First-principles data

Calculations on CrVO(PO4) (C2/c) with r2SCAN+U yield a conventional cell volume of 352.0 Å³, a number of formula units Z of 4 and a volume per atom of 11.00 Å³.
Calculations on InTlAsCl (Fmmm, orthorhombic) with PET-OMat-S (machine-learned potential) yield a conventional cell volume of 947.3 Å³ and a number of formula units Z of 8.
With EAM (force field), we obtain for AgAl6 (R-3m) a conventional cell volume (hexagonal axes, Z = 3) of 349.1 Å³.
With r2SCAN meta-GGA, we obtain for Al(OH)F2 (C2) a conventional cell volume (20 atoms) of 179.8 Å³.